Calculated properties

1. Ir3NiSi4 (R3): MACE-MPA-0 (machine-learned potential) unit cell volume (hexagonal axes, 24 atoms) 308.5 Å³
2. ScHfC2 (P6_3/mmc): LDA unit-cell volume 96.59 Å³, number of atoms in the cell 8, volume per atom 12.07 Å³
3. Zr2Ga (I4/mcm): r2SCAN unit cell volume (12 atoms) 244.1 Å³, volume per atom 20.34 Å³
4. NaAgIn2Se4 (Fmm2): PET-MAD-S 1.6 (machine-learned potential) conventional cell volume 927.8 Å³, number of atoms in the cell 32
5. V2TcSi (P4_2/mmc): r2SCAN volume of the conventional unit cell 103.6 Å³, number of atoms in the cell 8
6. sinoite (Si2N2O): PBEsol conventional cell volume (Z = 4) 239.8 Å³, volume per atom 11.99 Å³
7. antifluorite Mg2Pb: LDA cell volume V 312.6 Å³, number of atoms in the cell 12
8. ZnTiAs2S8 (C2): MACE-MPA-0+D3(BJ) (machine-learned potential) volume of the conventional unit cell 522.9 Å³, number of atoms in the cell 24
9. fcc Co: PBE unit cell volume (4 atoms) 43.54 Å³, volume per atom 10.89 Å³
10. Ag4CuPdIn2 (Pmm2): r2SCAN unit cell volume 137.2 Å³, number of atoms in the cell 8, volume per atom 17.15 Å³
11. Na2Te (P4/nmm): LDA unit cell volume 165.8 Å³, number of atoms in the cell 6
12. KYZnSe3 (Cmcm): r2SCAN+rVV10 volume of the conventional unit cell (Z = 4) 642.0 Å³
13. ordered CaS0.5Se0.5 (P-6m2): PBEsol unit cell volume 116.6 Å³, number of atoms in the cell 4
14. Ru2Pd3Sb5 (C2/m): r2SCAN+rVV10 volume of the unit cell 780.4 Å³, number of formula units Z 4, volume per atom 19.51 Å³
15. AsP (R3m): r2SCAN+D4 cell volume V (hexagonal axes, Z = 3) 114.1 Å³
16. WTiC2 (R-3m): PET-MAD-S 1.6 (machine-learned potential) unit cell volume (hexagonal axes) 122.6 Å³, number of atoms in the cell 12, volume per atom 10.22 Å³
17. YFe2S3 (P-3m1): TM (remark: not the ground state) volume of the unit cell (6 atoms) 106.4 Å³
18. Pb2ZrSnO6 (R3m): r2SCANh unit cell volume (hexagonal axes, 30 atoms) 423.9 Å³, volume per atom 14.13 Å³
19. A-site-ordered perovskite TbCu3Fe4O12: r2SCAN+U volume of the unit cell (40 atoms) 399.6 Å³
20. KBiZr2O6 (Fm-3m): r2SCAN (remark: doubtful) unit-cell volume (Z = 4) 565.7 Å³
21. Y2Ga (I4/mmm): r2SCAN cell volume 159.3 Å³, number of atoms in the cell 6
22. LaAg4Zn4In4 (I4/mcm): r2SCAN unit cell volume (52 atoms) 1051 Å³, volume per atom 20.21 Å³
23. LiBaInP2 (P2/m): PBE volume of the unit cell (Z = 2) 251.3 Å³
24. CsAuHg (Cmcm): PBE unit-cell volume (Z = 4) 486.0 Å³, volume per atom 40.50 Å³
25. Ca2IrH5 (I4mm): HSE06 conventional cell volume (16 atoms) 189.1 Å³, volume per atom 11.82 Å³
26. MoSSe (P-6m2): GFN1-xTB (tight binding) (remark: doubtful: it relaxed to a cell whose proportions differ from the given one's by over 8%) unit-cell volume (Z = 2) 113.9 Å³
27. stannite-type Ag2ZnGeS4: HSE06 cell volume 347.6 Å³, number of atoms in the cell 16
28. BaMnF6 (R-3m): PBE volume of the conventional unit cell (hexagonal axes) 347.0 Å³, number of formula units Z 3, volume per atom 14.46 Å³
29. BaNbSb2 (I4/mmm): SevenNet-l3i5 (machine-learned potential) cell volume 494.4 Å³, number of formula units Z 4
30. LiZrNbAu (Pmm2): LDA unit cell volume (Z = 2) 135.0 Å³
31. ordered PtGe0.5Si0.5 (Pmn2_1): PBE volume of the unit cell 128.9 Å³, number of atoms in the cell 8
32. CoCu3Al8 (C2): PBE cell volume V 350.9 Å³, number of formula units Z 2